DFT results

| compound | symmetry | method | total (electronic + ionic) dielectric constant | measured |
|---|---|---|---|---|
| C₄H₆O₇Sr | P2₁ | r²SCAN and r²SCAN+rVV10 | 5 | - |
| Ca₂K₂SbAs | P4mm | DFT (PBEsol) | 15 | - |
| B2P2O7F2 | R-3 | r2SCAN meta-GGA | 4 | - |
| BiLiTe₂ | Fdd2 | r²SCAN+rVV10 | 76 | - |
| BeZnS₂ | R3m | r2SCAN meta-GGA | 8 | - |
| rock-salt strontium selenide | - | r²SCANh | 10 | static permittivity = 8.5 |
| Zn₂TeO₅ | C2/c | r2SCAN meta-GGA | 15 | - |
| C₄H₈ClLiO₂ | P2₁2₁2₁ | r²SCAN and r²SCAN+rVV10 | 3 | - |